Computed values

At the r²SCAN level, GdNb4Se8 (space group P63/mmc) shows a unit-cell volume (26 atoms) of 614.9 Å³ and a volume per atom of 23.65 Å³.

According to r2SCAN+U, FeO (space group C2/m) has a conventional cell volume of 514.9 Å³, a number of formula units Z of 14 and a volume per atom of 18.39 Å³.

According to r²SCAN, cubic GeO (space group P2₁3) has a volume of the unit cell (8 atoms) of 115.2 Å³ and a volume per atom of 14.40 Å³.

According to vdW-DF-cx, rhombohedral YAlO₃ (space group R3̄c) has a unit cell volume (hexagonal axes, Z = 6) of 305.0 Å³ and a volume per atom of 10.17 Å³.

According to PET-OMat-S (machine-learned potential), 211 MAX phase V₂AlC has a unit cell volume (8 atoms) of 96.14 Å³ and a volume per atom of 12.02 Å³.

According to PBEsol, SrCaIr2In8 (space group Pmm2) has a unit cell volume of 277.8 Å³ and a number of formula units Z of 1.

According to r2SCAN+rVV10, triclinic KGa₂I₃Br₄ (space group P1̄) has a volume of the unit cell of 724.8 Å³ and a number of atoms in the cell of 20.

According to r²SCAN, Sc2TiN3 (space group Cmmm) has a volume of the unit cell of 255.7 Å³ and a number of atoms in the cell of 24.

At the r²SCAN level, TaFe4Ga (space group F-43m) shows a unit-cell volume of 310.1 Å³, a number of formula units Z of 4 and a volume per atom of 12.92 Å³.

According to PBEsol, trigonal RbCsPtF₆ (space group P312) has a unit cell volume of 200.8 Å³ and a number of atoms in the cell of 9.

At the r²SCAN level, CsAuSe2S (space group C2/c) shows a unit cell volume (Z = 4) of 641.1 Å³.

At the PBEsol level, rhombohedral SrCaZrPbO₆ (space group R3) shows a cell volume V (hexagonal axes) of 417.8 Å³, a number of atoms in the cell of 30 and a volume per atom of 13.93 Å³.

At the r2SCAN+D4 level, BaSr2O3 (space group C2/m) shows a unit cell volume (Z = 4) of 441.4 Å³.

According to r2SCAN+rVV10, tetragonal KZnPS₄ (space group I4̄) has a cell volume V of 329.4 Å³ and a number of atoms in the cell of 14.

According to MACE-MPA-0 (machine-learned potential), orthorhombic Co₄HfTaSi₄ (space group Cmmm) has a volume of the conventional unit cell (20 atoms) of 259.5 Å³.

At the r²SCAN level, hexagonal GaTi₃N₂ (space group P6₃/mmc) shows a conventional cell volume of 141.1 Å³ and a number of atoms in the cell of 12.